Compound; Space group; System; Functional; Remark; Result
Ba4AgMo5O20; P-1; -; r2SCAN+U; -; decomposition energy (negative if stable) 32 meV atom⁻¹
HfNb; Imma; -; r2SCAN meta-GGA; -; "Fermi-level DOS projected onto Hf 5d orbitals (per eV per Hf atom) 1.24; Fermi-level DOS projected onto Nb 4d orbitals (per eV per Nb atom) 1.09"
Ca4NiCu3; Pmm2; -; r2SCAN meta-GGA; -; formation energy per atom -0.09 eV atom⁻¹
Cs2KAlSb2; Ibam; -; r2SCAN meta-GGA; -; non-SOC r2SCAN band gap 1.42 eV
Cu2IBr; I-42d; -; r2SCAN+rVV10; -; "hole eff. mass (ab plane) 1.1 m₀; hole effective mass along the c axis 1.1 m₀"
Cs2MgNiBr6; R-3m; -; r2SCAN+U+rVV10; -; average volume per atom 30.1 Å³ per atom
LiRhAl2; R-3m; -; r2SCAN meta-GGA; -; bulk modulus K 115 GPa
Ba3BiN; Pm-3m; -; r2SCAN + SOC; -; "SOC-induced valence-band spin splitting 0.00 meV; valence-band spin-splitting coefficient α 0.00 eV Å; conduction-band spin splitting 0.00 meV; spin-splitting coefficient α for conduction electrons 0.00 eV Å"
MgAl2O4(110)/CaZrO3(001) interface; -; -; r2SCAN+rVV10; -; "minimum interfacial distance 1.78 Å; interfacial dipole energy 0.555 eV"
C15H30InN3O3S3; P-1; at 1.5 GPa; r2SCAN+D3(BJ); -; average volume per atom 8.8 Å³ per atom
Ag3AsS4; Pmn21; P on S's site, site 4b at 0.23 0.66 0.58; r2SCAN with HSE06 band edges; further charges may be stable; "(0/−1) CTL above the VBM 0.98 eV; (0/−1) CTL below the CBM 0.58 eV"
IrGe; Pnma; -; r2SCAN meta-GGA; -; magnetization M 0.00 μB per atom